Sc₉Sn₃C₂ (space group #164) | DFT (r2SCAN) | log-log slope of magnetic moment versus volume: 0.97 | bulk modulus −V(∂P/∂V): 89.1 GPa
Sc₃MgAg (space group #63) | DFT (r2SCAN) | log-log slope of magnetic moment versus volume: -0.05 | bulk modulus −V(∂P/∂V): 63.1 GPa
Ba4Sr (space group R-3m) | DFT (r2SCAN) | log-log slope of magnetic moment versus volume: 0.18 | bulk modulus −V(∂P/∂V): 9.2 GPa
NbV₂Fe₃ (space group #123) | DFT (r2SCAN) | log-log slope of magnetic moment versus volume: 2.57 | bulk modulus −V(∂P/∂V): 131 GPa
Mn₂Ni₃P (space group #166) | DFT (r2SCAN) | log-log slope of magnetic moment versus volume: 0.53 | bulk modulus −V(∂P/∂V): 166 GPa
Sc₆FeGe₂ (space group #189) | DFT (r2SCAN) | log-log slope of magnetic moment versus volume: 1.15 | bulk modulus −V(∂P/∂V): 79.1 GPa
V₂PdPt₉ (space group #123) | DFT (r2SCAN) | log-log slope of magnetic moment versus volume: 1.95 | bulk modulus −V(∂P/∂V): 251 GPa
Mn₃AuN (space group #221) | DFT (r2SCAN) | log-log slope of magnetic moment versus volume: 0.56 | bulk modulus −V(∂P/∂V): 148 GPa
SrLa₃Co₈P₈ (space group #123) | DFT (r2SCAN) | log-log slope of magnetic moment versus volume: 0.85 | bulk modulus −V(∂P/∂V): 109 GPa
HfCoZn₂ (space group #59) | DFT (r2SCAN) | log-log slope of magnetic moment versus volume: 2.46 | bulk modulus −V(∂P/∂V): 127 GPa
Ce₂Zn₅Pb (space group #63) | DFT (r2SCAN) | log-log slope of magnetic moment versus volume: 0.55 | bulk modulus −V(∂P/∂V): 66.3 GPa
Ta3Se4S2 (space group P3m1) | r²SCAN+rVV10 | log-log slope of magnetic moment versus volume: 0.73 | bulk modulus −V(∂P/∂V): 34.2 GPa
CoPt₄Cu₂ (space group #65) | DFT (r2SCAN) | log-log slope of magnetic moment versus volume: -0.11 | bulk modulus −V(∂P/∂V): 219 GPa
TiFeCoSi (space group #216) | DFT (r2SCAN) | log-log slope of magnetic moment versus volume: 2.31 | bulk modulus −V(∂P/∂V): 209 GPa
Rh₃IrPt₁₂ (space group #123) | DFT (r2SCAN) | log-log slope of magnetic moment versus volume: 21.2 | bulk modulus −V(∂P/∂V): 262 GPa
GdZnTl (space group #194) | DFT (r2SCAN) | log-log slope of magnetic moment versus volume: -0.03 | bulk modulus −V(∂P/∂V): 65.6 GPa
CaLaNiFeO₆ (space group #7) | r²SCAN+U | log-log slope of magnetic moment versus volume: 0.40 | bulk modulus −V(∂P/∂V): 165 GPa
Ti₅VRh₄ (space group #123) | DFT (r2SCAN) | log-log slope of magnetic moment versus volume: 3.61 | bulk modulus −V(∂P/∂V): 183 GPa
Cr₂PSe₆ (space group #162) | r²SCAN+rVV10 | log-log slope of magnetic moment versus volume: 0.39 | bulk modulus −V(∂P/∂V): 36.4 GPa
Ba2RhInN (space group P4/mmm) | r²SCAN+rVV10 | log-log slope of magnetic moment versus volume: 5.53 | bulk modulus −V(∂P/∂V): 50.3 GPa
BaMn₄Se₈ (space group #166) | r²SCAN+rVV10 | log-log slope of magnetic moment versus volume: 0.39 | bulk modulus −V(∂P/∂V): 28.7 GPa
VPd₂Au (space group #123) | DFT (r2SCAN) | log-log slope of magnetic moment versus volume: 1.67 | bulk modulus −V(∂P/∂V): 163 GPa
MnIn₂SbO₈ (space group #65) | r²SCAN+U | log-log slope of magnetic moment versus volume: 1.10 | bulk modulus −V(∂P/∂V): 177 GPa
NbCr₂P (space group #63) | DFT (r2SCAN) | log-log slope of magnetic moment versus volume: 2.24 | bulk modulus −V(∂P/∂V): 149 GPa
Ba₂Rh₄InSb₃ (space group #115) | DFT (r2SCAN) | log-log slope of magnetic moment versus volume: 2.99 | bulk modulus −V(∂P/∂V): 93.2 GPa
ZnMnGa4S8 (space group P-4) | DFT (r2SCAN) | log-log slope of magnetic moment versus volume: 0.03 | bulk modulus −V(∂P/∂V): 47.4 GPa
Co2Ti3Nb(PO4)6 (space group R3) | r²SCAN+U | log-log slope of magnetic moment versus volume: -0.01 | bulk modulus −V(∂P/∂V): 129 GPa
VCrAlC (space group #186) | DFT (r2SCAN) | log-log slope of magnetic moment versus volume: 2.76 | bulk modulus −V(∂P/∂V): 159 GPa; vs experiment: VCrAlC (MAX 211, P63/mmc): bulk modulus = 219 GPa (anvil cell compression)
inverse Heusler Fe₂RuSi | DFT (r2SCAN) | log-log slope of magnetic moment versus volume: 0.67 | bulk modulus −V(∂P/∂V): 230 GPa
Sr₂MnRh₃As₄ (space group #115) | DFT (r2SCAN) | log-log slope of magnetic moment versus volume: 0.42 | bulk modulus −V(∂P/∂V): 100 GPa
Ba₅Ge₂Sb (space group #140) | DFT (r2SCAN) | log-log slope of magnetic moment versus volume: -0.07 | bulk modulus −V(∂P/∂V): 27.3 GPa
Ca₃CuON₂ (space group #123) | DFT (r2SCAN) | log-log slope of magnetic moment versus volume: 0.05 | bulk modulus −V(∂P/∂V): 98.4 GPa